DFT results

[r2SCAN meta-GGA] YCaSi4 [I-4m2, #119]: 11 component of the elastic stiffness tensor in Voigt notation = 115 GPa, 12 component of the elastic stiffness tensor in Voigt notation = 35.2 GPa, 13 component of the elastic stiffness tensor in Voigt notation = 56.8 GPa, 33 component of the elastic stiffness tensor in Voigt notation = 207 GPa, 44 component of the elastic stiffness tensor in Voigt notation = 46.2 GPa, 66 component of the elastic stiffness tensor in Voigt notation = 24.8 GPa
[r2SCAN+rVV10] C4H6N2O7SSr [P-1]: 24 component of the elastic stiffness tensor in Voigt notation = -3.2 GPa, 25 component of the elastic stiffness tensor in Voigt notation = 1.8 GPa, 26 component of the elastic stiffness tensor in Voigt notation = -6.3 GPa, 34 component of the elastic stiffness tensor in Voigt notation = -6.3 GPa, 35 component of the elastic stiffness tensor in Voigt notation = 5.1 GPa, 36 component of the elastic stiffness tensor in Voigt notation = 0.4 GPa
[r2SCAN meta-GGA] BiGa2AlB4O12 [C2, #5]: 44 component of the elastic stiffness tensor in Voigt notation = 61.9 GPa, 55 component of the elastic stiffness tensor in Voigt notation = 99.9 GPa, 66 component of the elastic stiffness tensor in Voigt notation = 93.1 GPa, 15 component of the elastic stiffness tensor in Voigt notation = -30.1 GPa, 25 component of the elastic stiffness tensor in Voigt notation = -44.4 GPa, 35 component of the elastic stiffness tensor in Voigt notation = -38.6 GPa
[r2SCAN+rVV10] Ag3Cr(NH3)6(CN)6·2H2O [P-1, #2]: 44 component of the elastic stiffness tensor in Voigt notation = 9.8 GPa, 55 component of the elastic stiffness tensor in Voigt notation = 4.9 GPa, 66 component of the elastic stiffness tensor in Voigt notation = 9.8 GPa, 14 component of the elastic stiffness tensor in Voigt notation = -1.1 GPa, 15 component of the elastic stiffness tensor in Voigt notation = -0.5 GPa, 16 component of the elastic stiffness tensor in Voigt notation = -2.2 GPa
[r2SCAN meta-GGA] CsPaTeO6 [Imma]: 44 component of the elastic stiffness tensor in Voigt notation = 55.8 GPa, 55 component of the elastic stiffness tensor in Voigt notation = 78.2 GPa, 66 component of the elastic stiffness tensor in Voigt notation = 50.5 GPa
[r2SCAN meta-GGA] Er2ZnS2O14Te2 [P-1, #2]: 45 component of the elastic stiffness tensor in Voigt notation = 4.3 GPa, 46 component of the elastic stiffness tensor in Voigt notation = -3.0 GPa, 56 component of the elastic stiffness tensor in Voigt notation = 7.3 GPa
[r2SCAN+rVV10] C12H12BIN8Pb [P-1, #2]: 11 component of the elastic stiffness tensor in Voigt notation = 17.0 GPa, 12 component of the elastic stiffness tensor in Voigt notation = 16.3 GPa, 13 component of the elastic stiffness tensor in Voigt notation = 5.1 GPa, 22 component of the elastic stiffness tensor in Voigt notation = 37.1 GPa, 23 component of the elastic stiffness tensor in Voigt notation = 2.3 GPa, 33 component of the elastic stiffness tensor in Voigt notation = 22.4 GPa
[r2SCAN meta-GGA] Sn4In3Mg2 [C2/m, #12]: 44 component of the elastic stiffness tensor in Voigt notation = 24.2 GPa, 55 component of the elastic stiffness tensor in Voigt notation = 16.9 GPa, 66 component of the elastic stiffness tensor in Voigt notation = 16.3 GPa, 15 component of the elastic stiffness tensor in Voigt notation = -3.4 GPa, 25 component of the elastic stiffness tensor in Voigt notation = -7.7 GPa, 35 component of the elastic stiffness tensor in Voigt notation = -11.3 GPa
[r2SCAN meta-GGA] BiPd7As2 [I4/mmm, #139] (remark: elastically unstable): 11 component of the elastic stiffness tensor in Voigt notation = 191 GPa, 12 component of the elastic stiffness tensor in Voigt notation = 124 GPa, 13 component of the elastic stiffness tensor in Voigt notation = 116 GPa, 33 component of the elastic stiffness tensor in Voigt notation = 189 GPa, 44 component of the elastic stiffness tensor in Voigt notation = 44.7 GPa, 66 component of the elastic stiffness tensor in Voigt notation = -8.3 GPa
[r2SCAN meta-GGA] La2MgRu2 [C2/c]: 44 component of the elastic stiffness tensor in Voigt notation = 30.6 GPa, 55 component of the elastic stiffness tensor in Voigt notation = 28.0 GPa, 66 component of the elastic stiffness tensor in Voigt notation = 35.5 GPa, 15 component of the elastic stiffness tensor in Voigt notation = -16.3 GPa, 25 component of the elastic stiffness tensor in Voigt notation = -0.9 GPa, 35 component of the elastic stiffness tensor in Voigt notation = 0.5 GPa
[r2SCAN meta-GGA] omeiite (OsAs2) [Pnnm]: 11 component of the elastic stiffness tensor in Voigt notation = 357 GPa, 12 component of the elastic stiffness tensor in Voigt notation = 113 GPa, 13 component of the elastic stiffness tensor in Voigt notation = 118 GPa, 22 component of the elastic stiffness tensor in Voigt notation = 450 GPa, 23 component of the elastic stiffness tensor in Voigt notation = 48.0 GPa, 33 component of the elastic stiffness tensor in Voigt notation = 289 GPa
[r2SCAN meta-GGA] WNa6P4 [P63mc, #186]: 11 component of the elastic stiffness tensor in Voigt notation = 56.2 GPa, 12 component of the elastic stiffness tensor in Voigt notation = 23.3 GPa, 13 component of the elastic stiffness tensor in Voigt notation = 19.9 GPa, 33 component of the elastic stiffness tensor in Voigt notation = 50.1 GPa, 44 component of the elastic stiffness tensor in Voigt notation = 17.2 GPa